Simulation summary

In3AsSe6 (P-1), Se(i) defect, growth conditions most conducive to defect formation by r2SCAN+rVV10 with HSE06 band edges → defect formation energy at the valence band maximum (q = -2) 4.14 eV
Au(H5O2)(NO3)4·H2O (C2/c) by HSE06 → calculated direct band gap 3.93 eV, calculated band gap in the presence of spin-orbit coupling 3.93 eV, calculated Eg^dir (with SOC) 3.97 eV
Nb–Ti–Ta–O glass (19.4 at.% Nb, 6.2 at.% Ti, 3.8 at.% Ta and 70.5 at.% O) by r2SCAN (remark: a learned potential made the glass) → static dielectric constant 24.414
RbScTe2 (P6_3/mmc) by PBEsol → Debye temperature (elastic) 203.8 K
Fr2SnCl4 (I4/mmm) by HISS → calculated bandgap 2.35 eV
LaAu6Al3 (P1) by r2SCAN → incompressibility 106 GPa
Y2O2(CO3) (C2/c) by r2SCAN shifted to the HSE06 gap → refractive index at 589 nm in a direction 3° from the a axis 1.84, refractive index along the b axis at 589 nm 1.84, refractive index at 589 nm nearly normal to the ab plane 1.88
ScAs3O9 (Cc) by r2SCAN → largest component of the Pockels tensor 2.07 pm/V, max. electro-optic FOM (n³r) 10.8 pm/V, largest electro-optic n³r normalised to the permittivity along the field 1.43 pm/V
Li2AgF3 (P-3m1), pressure: 1.5 GPa by HSE06+BSE → electron–hole binding energy of the lowest direct excitonic state 1.780 eV, E_opt (first bright exciton) 3.393 eV
Nb4Pt5Ge5 (I-4) by r2SCAN → formation energy -0.57 eV/atom
MgHfN2 (P3m1) by SevenNet-0 (machine-learned potential) → lowest Γ-point phonon frequency excluding acoustic modes (imaginary reported as negative) 124.8 cm^-1
Tl4SiS4 (Cc) by r2SCAN → powder d_eff 11.5 pm/V, max. d_SHG (all polarizations parallel) 19.8 pm/V, Miller's ratio 0.048 pm/V
K2Y4Cu4Se9 (C2/m) by r2SCAN → 46 component of the elastic stiffness tensor in Voigt notation -0.1 GPa
CuCd2(PO4)2 (P-1) by r2SCAN → F_vib including zero-point energy at 50 K 82 meV per atom, F_vib including zero-point energy at 100 K 80 meV per atom, F_vib including zero-point energy at 200 K 71 meV per atom, F_vib including zero-point energy at 298 K 54 meV per atom, F_vib including zero-point energy at 600 K -30 meV per atom, F_vib including zero-point energy at 1000 K -194 meV per atom
Ba2PrWO6 (C2/m) by r2SCAN+U → energy offset ΔE to the next same-spin valence band 2.42 eV
CeIrAl4Si2 (P4/mmm) by r2SCAN → principal EFG component Vzz at the Al site 3.51 ×10²¹ V/m², η of the EFG at Al 0.85, magnitude of CQ(Al) 12.5 MHz, frequency of the uppermost Al NQR line 3.38 MHz